Simulation summary

Lu2SO2 (#46) / GGA-PBEsol / unit cell volume (Z = 4): 320.5 Å³ / volume per atom: 16.03 Å³